When Nb3Ta3C4N2 [Pm] is calculated with r²SCAN, the unit-cell volume is 143.4 Å³ and the number of atoms in the cell is 12.
We ran GFN1-xTB (tight binding) on Ga3PAs2 [Imm2] and found that its unit cell volume (Z = 2) is 281.5 Å³.
We ran r²SCAN on Yb2Ba3O5Cl2 [I4/mmm] and found that its cell volume (Z = 2) is 472.3 Å³ and its volume per atom is 19.68 Å³.
When ferric sulfide [R-3c] is calculated with GGA-PBEsol, the unit cell volume (hexagonal axes) is 397.8 Å³ and the number of atoms in the cell is 30.
We ran EAM (force field) on FePd3 [P4/mmm] (remark: not the ground state) and found that its volume of the conventional unit cell is 56.13 Å³, its number of atoms in the cell is 4 and its volume per atom is 14.03 Å³.
When SnZnCu2O4 [Pbcn] is calculated with r²SCAN+rVV10, the cell volume V is 392.0 Å³ and the number of atoms in the cell is 32.
We ran r²SCAN on Au4HgMgO8 [P2/c] and found that its unit-cell volume is 352.5 Å³ and its number of formula units Z is 2.
When CuAsTe2 [Pnma] is calculated with r²SCAN+rVV10, the cell volume (16 atoms) is 425.4 Å³.
When Ni2PtB [Cmcm] is calculated with r²SCAN, the unit cell volume is 167.0 Å³ and the number of atoms in the cell is 16.
When K3NaFeWO8 [P3m1] is calculated with r²SCAN+U, the conventional cell volume is 229.0 Å³ and the number of atoms in the cell is 14.
When gallium monochloride [C2/m] is calculated with rVV10 (remark: doubtful: it relaxed to a cell whose proportions differ from the given one's by over 8%), the unit-cell volume is 218.8 Å³ and the number of atoms in the cell is 8.
We ran GGA-PBEsol on Gd2NClI2 [P-4m2] and found that its unit cell volume is 154.9 Å³ and its number of atoms in the cell is 6.
When Hf3Sr2O8 [C2/m] is calculated with r²SCAN, the cell volume V (Z = 2) is 393.9 Å³.
When CaRa3O4 [Cmmm] is calculated with r²SCAN+D4, the unit cell volume is 334.4 Å³ and the number of formula units Z is 2.
We ran GGA-PBE on Tl8TeSe3 [P-4] and found that its unit-cell volume (12 atoms) is 416.9 Å³ and its volume per atom is 34.74 Å³.
We ran r²SCAN+rVV10 on La2SnI2 [R-3m] and found that its cell volume (hexagonal axes) is 601.8 Å³ and its number of atoms in the cell is 15.